Calculated properties

crystal; symmetry; theory; remark; result
rhombohedral Ag3Hf3S8; R-3m, rhombohedral; DFT-r2SCAN; elastically unstable; "elastic stiffness constant C11 117 GPa; elastic stiffness constant C12 58.5 GPa; elastic stiffness constant C13 51.4 GPa; elastic stiffness constant C33 101 GPa; elastic stiffness constant C44 -2.8 GPa; elastic stiffness constant C14 9.4 GPa"
cubic Y3ScO6; Ia-3, cubic; DFT-r2SCAN; -; "elastic stiffness constant C11 233 GPa; elastic stiffness constant C12 113 GPa; elastic stiffness constant C44 76.3 GPa"